First-principles data

At the HSE06+SOC level, holes in Al₂MgSe₄ in R3̄m, rhombohedral shows an absolute Seebeck coefficient S(T = 900 K) at doping level N = 1e+18 cm⁻³ of 674 uV/K, an absolute Seebeck coefficient S(T = 900 K) at doping level N = 1e+19 cm⁻³ of 477 uV/K, an absolute Seebeck coefficient S(T = 900 K) at doping level N = 1e+20 cm⁻³ of 288 uV/K and an absolute Seebeck coefficient S(T = 900 K) at doping level N = 1e+21 cm⁻³ of 147 uV/K.

At the r2SCAN meta-GGA level, Li2CuSiS4 in Pmn21 shows a valence-band separation E_v1 − E_v2 within the VBM spin channel of 0.02 eV.

According to r2SCAN meta-GGA, WSc₂O₆ in P4₂/mnm, tetragonal has a Fröhlich coupling constant α for electrons of 3.32, a polaron binding energy for electrons of 299 meV, an e⁻ polaron eff. mass of 5.0 m_e, a hole Fröhlich coupling constant of 3.12, a polaron binding energy E_p (holes) of 281 meV and a polaron-renormalised hole mass of 4.1 m_e.

At the r2SCAN meta-GGA level, Au₂CeGe₂ in C2/m, monoclinic shows a Ge 4s orbital occupancy per atom of 1.4, an occupied Ge 4s band centre relative to E_F of -9.13 eV, a Ge 4p orbital occupancy per atom of 3.0 and an occupied Ge 4p band centre relative to E_F of -3.72 eV.

According to r2SCAN meta-GGA, Re₂Sc in P6₃/mmc, hexagonal has a calculated SOC-corrected band gap of 0.00 eV. When it is measured, the band gap is 0 eV (MgZn2 type, a metal, no gap).

According to r2SCAN meta-GGA, IrRh₄Mn in Cmmm, orthorhombic has a CIELAB lightness L* of 88, a CIELAB red-green coordinate a* of 1, a colour coordinate b* of 2 and a C* (CIELAB color) of 2.

According to r2SCAN+rVV10, SnMgTe₂ in P3m1, trigonal has a layer strain upon isolation from the bulk of -0.5 %, a basal spacing of the crystal of 7.69 Å and a minimum interatomic separation between neighbouring layers of 3.49 Å.

At the MACE-MPA-0 (machine-learned potential) level, EuCa2Sn4 in Immm (remark: without LO-TO splitting) shows a top zone-centre optical mode of 173 1/cm.

At the r2SCAN+rVV10 level, BeHg₄Se₅ in I4̄, tetragonal shows a lattice vibrational free energy at 50 K of 23 meV/atom, a lattice vibrational free energy at 100 K of 14 meV/atom, a lattice vibrational free energy at 200 K of -17 meV/atom, a lattice vibrational free energy at 298 K of -59 meV/atom, a lattice vibrational free energy at 600 K of -230 meV/atom and a lattice vibrational free energy at 1000 K of -517 meV/atom.

According to r2SCAN meta-GGA, ZrSc₂As₃ in I4/mmm, tetragonal has an average volume per atom of 20.4 Å3/atom.

At the r2SCAN+U level, Fe₃Ca₂O₈ in P1̄, triclinic shows a bulk modulus B of 113 GPa.

According to HSE06 hybrid DFT, Au₂BaSiTe₃Se in P1, triclinic (uniaxially strained by +1.6% along [100], zero transverse strain) has a minimum optical phonon frequency ω_min at the Γ point (imaginary modes negative) of 22.58 1/cm.

At the r2SCAN meta-GGA level, a tellurium–silicon defect pair (Te_P–Si_Ga) in GaP shows a lowest total energy found for defects 4.52 Å apart minus that of the nearest pair in the +2 charge state of -0.24 eV.

According to r2SCAN meta-GGA, SnIrHf in Pnma, orthorhombic has a formation energy from the elements of -0.59 eV/atom.

According to r2SCAN meta-GGA, In₃PdNi₂Y₃ in P6̄2m, hexagonal has a density of electronic states at ε_F of 0.80 per eV per atom.

At the r2SCAN meta-GGA level, a (001)-oriented surface of CrLa₂N₄ in Pnma, orthorhombic (outermost layer La, subsurface 2 N) shows an isotropic surface stress f (tensile positive) of 0.3 N/m.

At the r2SCAN meta-GGA level, Zn₄Rh in I4/m, tetragonal shows a formation energy from the elements of -0.29 eV/atom.

At the r2SCAN+rVV10 level, HfZnBa₂Te₅ in Cmc2₁, orthorhombic shows an electric field gradient V_zz at Zn of 6.05 ×10²¹ V/m², an asymmetry parameter η of the Zn EFG tensor of 0.43, a Zn quadrupolar coupling constant C_Q (absolute value) of 17.8 MHz, a max. NQR freq. (Zn) of 5.18 MHz, an electric field gradient V_zz at Hf of -13.2 ×10²¹ V/m² and an asymmetry parameter η of the Hf EFG tensor of 0.14.

At the r2SCAN meta-GGA level, InCaF₆ in Fm3̄m, cubic shows a log-log slope of magnetic moment versus volume of 0.03 and a bulk modulus of 54.8 GPa.

According to r2SCAN meta-GGA, Sc₂MgS₄ in Cm, monoclinic has a total magnetic moment per atom of 0.00 μB/atom.

At the r2SCAN+rVV10 shifted to the HSE06 gap level, Rb2HgSe2 in Ibam shows a long-wavelength index of refraction of 2.20, an ε_∞ of 4.86, a refractive index at 589 nm of 2.46, an optical birefringence (λ → ∞) of 0.135, a Δn at 589 nm of 0.143 and an E_onset (direct absorption, α = 1/μm) of 2.26 eV.

At the r2SCAN+rVV10 level, Fm-3m YB12(100) on Pnma La2TiO5(100), fit 3 shows a closest atomic contact across the interface of 1.37 Å and an interface dipole of 2.92 eV.

According to r2SCAN+rVV10, C5H4BrClCuN in P21/c has a C11 of 33.9 GPa, a C12 of 12.1 GPa, a C13 of 7.2 GPa, a C22 of 25.3 GPa, a C23 of 9.2 GPa and a C33 of 22.5 GPa.

At the r2SCAN+rVV10 level, Ba₆Te₅Se in C2/m, monoclinic shows a Se 4p orbital occupancy per atom of 5.5 and a centre of gravity of the occupied Se 4p states with respect to the top of the valence band of -1.19 eV.

At the r2SCAN meta-GGA level, CoLa₂Ge in P2₁/m, monoclinic shows an electric field gradient V_zz at Co of 11.6 ×10²¹ V/m², an asymmetry parameter η of the Co EFG tensor of 0.78, a Co quadrupolar coupling constant C_Q (absolute value) of 117 MHz, a max. NQR freq. (Co) of 23.5 MHz, an electric field gradient V_zz at Ge of 1.78 ×10²¹ V/m² and an asymmetry parameter η of the Ge EFG tensor of 0.21.

According to r2SCAN meta-GGA, TaFeNiIr in Pmmm has a C11 of 312 GPa, a C12 of 199 GPa, a C13 of 175 GPa, a C22 of 361 GPa, a C23 of 207 GPa and a C33 of 417 GPa.

According to r2SCAN+rVV10, Fe₂TeSe₃ in Pm, monoclinic has a volumetric mass density of 7.54 g cm⁻³ and a cohesive energy E_c of 3.64 eV/atom.

According to r2SCAN meta-GGA, Zn₈Pt₄Ca in I4/mmm, tetragonal has a Ca-3d N(E_F) per eV per Ca atom of 0.51, a Pt-5d N(E_F) per eV per Pt atom of 0.19 and a Zn-3d N(E_F) per eV per Zn atom of 0.009.

According to r2SCAN meta-GGA, YBi2O4I in P4/mmm (at 600 K) has a frequency below which phonons contribute 50% of κ_L in 100 nm grains of 74 1/cm and a frequency below which phonons contribute 90% of κ_L in 100 nm grains of 315 1/cm.

According to r2SCAN meta-GGA, CaB2S4 in Cccm has a calculated smallest direct gap of 2.54 eV.

At the r2SCAN meta-GGA level, FeMgSc₂ in P4/mmm, tetragonal shows a local magnetic moment on Sc of -0.32 Bohr magnetons and a local magnetic moment on Fe of 2.20 Bohr magnetons.

According to r2SCAN meta-GGA, ZnSr₂F₆ in P2₁/c, monoclinic has a formation energy from the elements of -3.64 eV/atom.